Simulation summary

non-crystalline (Ta2O5)0.471(TiO2)0.382(ZrO2)0.147 by r2SCAN (remark: a learned potential made the glass) => static dielectric constant ε_0 22.573
non-crystalline (Al2O3)0.6(Y2O3)0.4 by r2SCAN (remark: a learned potential made the glass) => static dielectric constant ε_0 13.259
non-crystalline Ge19Si22Se45S14 (at.%) by r2SCAN (remark: a learned potential made the glass) => static dielectric constant ε_0 9.637
non-crystalline (TiO2)0.463(Nb2O5)0.22(GeO2)0.317 by r2SCAN (remark: a learned potential made the glass) => static dielectric constant ε_0 18.102
non-crystalline Ga8Si23Te69 (at.%) by r2SCAN (remark: a learned potential made the glass) => static dielectric constant ε_0 14.250
non-crystalline Si0.5Al0.35Y0.15O1.23N0.347 by r2SCAN (remark: a learned potential made the glass) => static dielectric constant ε_0 8.99
non-crystalline (HfO2)0.69(Nb2O5)0.149(ZrO2)0.092(GeO2)0.069 by r2SCAN (remark: a learned potential made the glass) => static dielectric constant ε_0 17.943
non-crystalline Si0.76La0.18Al0.06O0.595N0.857 by r2SCAN (remark: a learned potential made the glass) => static dielectric constant ε_0 10.898
non-crystalline Ge20As7Te44Se29 (at.%) by r2SCAN (remark: a learned potential made the glass) => static dielectric constant ε_0 15.690
non-crystalline B63H30N7 (mass density 1.746 g cm⁻³) by r2SCAN (remark: a learned potential made the glass) => static dielectric constant ε_0 6.758
non-crystalline (La2O3)0.399(HfO2)0.601 by r2SCAN (remark: a learned potential made the glass) => static dielectric constant ε_0 23.611
non-crystalline (HfO2)0.684(Al2O3)0.25(Lu2O3)0.066 by r2SCAN (remark: a learned potential made the glass) => static dielectric constant ε_0 14.711